Calculated properties

Formula & Space group & Theory & Result \\
\hline
triclinic C6H6I2N2O & P-1, no. 2 & r²SCAN+D3(BJ)-ATM & cell volume V 452.2 Å³; number of atoms in the cell 34 \\
L12 MnPt3 & - & optB88-vdW & unit cell volume 60.70 Å³; number of formula units Z 1 \\